DFT results

According to r²SCAN, alpha-ZnP2O6 (space group C2/c) (at 300 K) has a frequency at 50% cumulative lattice thermal conductivity of 88 1/cm and a frequency at 90% cumulative lattice thermal conductivity of 475 1/cm.